Na4SnSe4 (P-421c), temperature: 300 K by r2SCAN+rVV10 -> cubic anharmonic force as a percentage of the harmonic force at classical thermal displacements 24, percentage share of four-phonon interactions in the scattering of heat-conducting phonons 10, 100 × κC/(κP + κC) 19
Na2AgP2O7 (C2/c), at 300 K by DFT-r2SCAN -> cubic anharmonic force as a percentage of the harmonic force at classical thermal displacements 14, percentage share of four-phonon interactions in the scattering of heat-conducting phonons 25, 100 × κC/(κP + κC) 24
Cu2NiO3 (Pmmn), temperature: 300 K by r2SCAN+U -> cubic anharmonic force as a percentage of the harmonic force at classical thermal displacements 20, percentage share of four-phonon interactions in the scattering of heat-conducting phonons 6, 100 × κC/(κP + κC) 2
MnPd2 (Pnma), temperature: 300 K by DFT-r2SCAN -> cubic anharmonic force as a percentage of the harmonic force at classical thermal displacements 18, percentage share of four-phonon interactions in the scattering of heat-conducting phonons 7, 100 × κC/(κP + κC) 6
Rb2PbTh2Te6 (C2/m), temperature: 300 K by r2SCAN+rVV10 -> cubic anharmonic force as a percentage of the harmonic force at classical thermal displacements 23, percentage share of four-phonon interactions in the scattering of heat-conducting phonons 10, 100 × κC/(κP + κC) 10
Zn3Sn2O7 (Cmc21), temperature: 600 K by DFT-r2SCAN -> cubic anharmonic force as a percentage of the harmonic force at classical thermal displacements 22, percentage share of four-phonon interactions in the scattering of heat-conducting phonons 17, 100 × κC/(κP + κC) 27
Cu2CrS4 (I-42m), temperature: 600 K by r2SCAN+rVV10 -> cubic anharmonic force as a percentage of the harmonic force at classical thermal displacements 25, percentage share of four-phonon interactions in the scattering of heat-conducting phonons 16, 100 × κC/(κP + κC) 5
KZnSb (P63/mmc), temperature: 300 K by r2SCAN+rVV10 -> cubic anharmonic force as a percentage of the harmonic force at classical thermal displacements 22, percentage share of four-phonon interactions in the scattering of heat-conducting phonons 17, 100 × κC/(κP + κC) 2
LaY7O12 (I212121), temperature: 300 K by DFT-r2SCAN -> cubic anharmonic force as a percentage of the harmonic force at classical thermal displacements 14, percentage share of four-phonon interactions in the scattering of heat-conducting phonons 2, 100 × κC/(κP + κC) 8
lithium orthotantalate (Li3TaO4) (P2/c), temperature: 300 K by DFT-r2SCAN -> cubic anharmonic force as a percentage of the harmonic force at classical thermal displacements 16, percentage share of four-phonon interactions in the scattering of heat-conducting phonons 8, 100 × κC/(κP + κC) 26
AgCuAl2Te4 (I-4), at 300 K by r2SCAN+rVV10 -> cubic anharmonic force as a percentage of the harmonic force at classical thermal displacements 21, percentage share of four-phonon interactions in the scattering of heat-conducting phonons 21, 100 × κC/(κP + κC) 2
SrAl2As2O7 (R32), temperature: 600 K by DFT-r2SCAN -> cubic anharmonic force as a percentage of the harmonic force at classical thermal displacements 21, percentage share of four-phonon interactions in the scattering of heat-conducting phonons 20, 100 × κC/(κP + κC) 18